Simulation summary

silver bismuth ditelluride (#166) by r2SCAN+rVV10 → cell volume (hexagonal axes) 348.4 Å³, number of atoms in the cell 12, volume per atom 29.03 Å³
YReN2 (#62) by revTPSS → cell volume 186.6 Å³, number of atoms in the cell 16
Li2MgSnSe4 (#7) by r2SCAN+rVV10 → cell volume (Z = 2) 407.7 Å³
LaCaCu2Ga2 (#164) by r2SCAN+D3(BJ)+SOC → cell volume 126.1 Å³, number of atoms in the cell 6, volume per atom 21.02 Å³
Nb3InBi (#139) by r2SCAN+rVV10 → cell volume 406.0 Å³, number of formula units Z 4
PtAu2Al6 (#71) by r2SCAN meta-GGA → cell volume (18 atoms) 320.2 Å³
Hf3Si4AsTe (#63) by r2SCAN meta-GGA → cell volume (Z = 4) 653.4 Å³, volume per atom 18.15 Å³
wolframite-type magnesium wolframate (#13) by TM → cell volume (12 atoms) 131.5 Å³, volume per atom 10.96 Å³
Rh2Ni2AsP (#99) by PET-OMat-S (machine-learned potential) → cell volume 76.42 Å³, number of atoms in the cell 6, volume per atom 12.74 Å³
MnFe14Zn (Cmmm) by r2SCAN meta-GGA → cell volume 384.0 Å³, number of atoms in the cell 32
Au3Ga (Cmcm) by r2SCAN meta-GGA → cell volume 279.2 Å³, number of formula units Z 4
Hf2S3Se (#6) by r2SCAN+rVV10 → cell volume (6 atoms) 138.9 Å³
ZnLuAlTe4 (#82) by DFT (PBEsol) → cell volume (Z = 2) 465.7 Å³, volume per atom 33.27 Å³
silver indium disulfide (#166) by SCAN → cell volume (hexagonal axes, Z = 3) 237.5 Å³
SeICl (#1) by HSE06+D3 → cell volume (6 atoms) 235.7 Å³
full-Heusler Ru2MnGe by B3LYP → cell volume (16 atoms) 222.1 Å³
GdTlTe2 (#166) by SevenNet-0 (machine-learned potential) → cell volume (hexagonal axes, 12 atoms) 432.1 Å³
AlB2-type MgB2 (P6/mmm) by optB86b-vdW → cell volume 28.71 Å³, number of atoms in the cell 3
hcp elemental ruthenium by MACE-MPA-0 (machine-learned potential) → cell volume 27.73 Å³, number of atoms in the cell 2
KLuTe4 (P4/nbm) by DFT (PBEsol) → cell volume 387.2 Å³, number of formula units Z 2
beta-niobium hemicarbide by r2SCAN meta-GGA → cell volume 126.5 Å³, number of atoms in the cell 9
Cu2MnSiTe4 (#121) by r2SCAN meta-GGA → cell volume 436.0 Å³, number of formula units Z 2
Fe3IrSi4 (#146) by r2SCAN meta-GGA → cell volume (hexagonal axes, 24 atoms) 278.1 Å³
SnSi3O8 (#143) by rigid-ion Morse (force field) → cell volume (12 atoms) 221.9 Å³